SrPbTi2S6 (#123); DFT (PBEsol); cell volume V (10 atoms): 208.7 Å³